Calculated properties

| formula | symmetry | theory | remark | result |
|---|---|---|---|---|
| Sr₁₆PdSn₇O₃₂ | P1̄ | r2SCANh | - | unit cell volume (Z = 1) 818.2 Å³ |
| CaNiO₂ | Fd3̄m | r2SCAN+U | - | unit cell volume (64 atoms) 714.2 Å³ |
| Sr₂Ni₄GeP₃ | Amm2 | PBEsol | doubtful: it relaxed to a cell whose proportions differ from the given one's by over 8% | cell volume V (20 atoms) 314.5 Å³; volume per atom 15.73 Å³ |
| BiScSb2S6 | R3m | r2SCAN+D3(BJ)-ATM | - | conventional cell volume (hexagonal axes) 724.5 Å³; number of atoms in the cell 30 |
| HfV₃Ga₂C₂ | P3m1 | PBEsol | - | cell volume (8 atoms) 101.9 Å³ |
| B2 HfCo | Pm3̄m | r2SCAN | - | unit cell volume 31.63 Å³; number of formula units Z 1 |
| BiCuSeO | P4/nmm | PET-OMat-S+D3(BJ) (machine-learned potential) | - | volume of the conventional unit cell 135.4 Å³; number of formula units Z 2; volume per atom 16.93 Å³ |
| MgCdSe₂ | P3m1 | PBE | - | unit-cell volume (8 atoms) 227.1 Å³ |
| HgCdSBr | Cmmm | PBE | - | volume of the unit cell (32 atoms) 939.2 Å³ |
| KNa₂SbI₆ | R3 | r2SCAN+rVV10 | - | volume of the conventional unit cell (hexagonal axes) 1208 Å³; number of atoms in the cell 30; volume per atom 40.28 Å³ |
| Ba₂LuPO₆ | Fm3̄m | MACE-MPA-0 (machine-learned potential) | - | unit cell volume 511.4 Å³; number of atoms in the cell 40 |
| Sr2YTaO6 | P21/c | HSE06 | - | unit cell volume 280.6 Å³; number of atoms in the cell 20 |
| NbCd3 | Pm-3m | MACE-MPA-0 (machine-learned potential) | - | unit cell volume 78.16 Å³; number of atoms in the cell 4; volume per atom 19.54 Å³ |
| NiMn2S4 | Fd-3m | r2SCAN | - | volume of the unit cell 947.5 Å³; number of atoms in the cell 56 |
| BaAuGe | P6₃/mmc | LDA | - | unit cell volume 159.8 Å³; number of formula units Z 2 |
| Ca₃Ga₂O₆ | I4/mmm | HSE06 | - | volume of the conventional unit cell 270.6 Å³; number of atoms in the cell 22 |